DFT results

compound & space group & theory & conventional cell volume (Z = 1) [Å³] \\
\hline
FeCo$_{2}$Pt$_{5}$Ni$_{2}$ & P2/m, monoclinic & HSE06 hybrid DFT & 140.1 \\